Computed values

r²SCAN run on orthorhombic Sr2Si3 (space group Cmcm), (001) plane strained biaxially by +2.4% finished: volume per atom = 25 Å³ per atom
TM run on monoclinic Sr4GeSI2 (space group P2/m) finished: volume per atom = 35 Å³ per atom